Crystal	Space group	Theory	Calculated density [g/cm³]	Signed distance to the hull of all other phases (positive above) [meV atom⁻¹]	Cohesive energy per atom [eV atom⁻¹]	observed
LaF3	P6_3/mmc, no. 194	r2SCAN	5.92	19	6.13	LaF3 (LaF3 type, P-3c1): density = 5.93 g/cm³ (X-ray density from lattice constants, X-ray diffraction); LaF3 (P-3c1): cohesive energy = 6.13 eV per atom (heats of formation)